Calculated properties

Y3Rh2Pt (P4/mmm) | r2SCAN | energy above the ground-state hull: 26 meV atom⁻¹ | cohesive energy: 5.83 eV atom⁻¹ | DOS(E_F): 0.52 per eV per atom | unrenormalized Sommerfeld coefficient γ_0: 7.38 mJ/(mol K²) | density: 9.09 g/cm^3 | DFT+SOC formation energy: -0.992 eV atom⁻¹
Sr2Ag16In (R3m) | r2SCAN | energy above the ground-state hull: 18 meV atom⁻¹ | cohesive energy: 2.85 eV atom⁻¹ | DOS(E_F): 0.35 per eV per atom | unrenormalized Sommerfeld coefficient γ_0: 15.8 mJ/(mol K²) | density: 8.69 g/cm^3